Crystal & Space group & Theory & Total magnetic moment per formula unit [μB] \\
\hline
Tl2Ca3O6 & Pbam & r²SCAN & 0.00 \\
tetragonal Heusler Rh2FeSn & - & AM05 & 3.77 \\
NaTlMnO4 & Cmcm & PBE+U & 0.00 \\
LaPtNi4 & Cmmm & GGA-PBEsol & 0.65 \\